First-principles data

GaAuAg₂F₆ (C2/m, No. 12)
functional: r²SCAN
energy above hull (E_hull): 42 meV per atom
cohesion energy: 3.52 eV/atom
calculated density: 7.08 g/cm^3
E_form (SOC): -1.787 eV/atom

BiMgRb (P4/nmm, No. 129)
functional: r2SCAN+rVV10
electron effective mass in the ab plane: 0.097 m_e
electron effective mass along the c axis: 0.12 m_e

lithium indium diphosphate (P2₁, No. 4), neutral Li interstitial, cell size N_atoms = 44
functional: HSE
largest atomic shift in the host crystal: 0.613 Å

CuNi₂Ba (R3̄m, No. 166)
functional: r²SCAN
principal EFG component Vzz at the Ba site: -12.8 ×10²¹ V/m²
(Vxx − Vyy)/Vzz at the Ba site: 0.00
magnitude of the Ba quadrupole coupling constant: 73.0 MHz
highest NQR transition frequency for Ba: 36.5 MHz
principal EFG component Vzz at the Ni site: 3.05 ×10²¹ V/m²
(Vxx − Vyy)/Vzz at the Ni site: 0.00

Ga₃CuAs₂Te₂ (P4̄m2, No. 115), C dopant on an As site
functional: r2SCAN+rVV10 with HSE06 band edges
(0/-) acceptor level above the valence band: 0.04 eV
(0/-) acceptor level below the conduction band: 0.90 eV

GaSrGeH (P3m1, No. 156), p-type transport
functional: HSE06 with spin–orbit coupling
max. power factor/τ (T = 300 K): 6.0 ×10¹⁰ W/(m K² s)
max. power factor/τ (T = 600 K): 21 ×10¹⁰ W/(m K² s)
max. power factor/τ (T = 900 K): 44 ×10¹⁰ W/(m K² s)

(NH₄)₂CrF₅·6H₂O (P3̄c1, No. 165)
functional: r2SCAN+U+rVV10
mean combined spin moment of each Cr atom and the polarization it induces: 3 μB

Ga₂MgSiN₄ (Pmn2₁, No. 31), temperature: 300, grain: 20
functional: Boltzmann equation in r2SCAN
direction-averaged lattice contribution to the thermal conductivity at 300 K from Boltzmann transport theory at the r2SCAN level: 76.62 W/m·K
lowest directional κL at 300 K (r2SCAN, phonon BTE): 71.41 W/m·K
κL anisotropy (max/min) at 300 K from the r²SCAN phonon BTE: 1.13
average relative linewidth ⟨Γ/ω⟩ at 300 K from the r2SCAN phonon Boltzmann equation: 0.41 %
relative coherence contribution to the lattice thermal conductivity at 300 K (BTE, r2SCAN): 0.22 %
r²SCAN κl,avg at T = 300 K and grain size d = 20 nm: 8.58 W/m·K

Cs8Au3HBr4 (R-3m)
functional: r2SCAN+rVV10
average Cs Bader charge: 0.81 e
average Au Bader charge: -0.78 e
average H Bader charge: -0.78 e
average Br Bader charge: -0.83 e

Sr2CaZn9 (R-3m)
functional: r²SCAN
L*: 88
color coordinate a*: 2
colour coordinate b*: 11
C*: 11

α-W(110)/Bi₂S₃(100) interface
functional: r2SCAN+rVV10
remark: this method failed a lab check: work of separation
work of separation (WoS): 2.75 J/m2

Bi₂TiHf₃P₂ (P3m1, No. 156)
functional: r²SCAN
volume: 20.6 Å³ per atom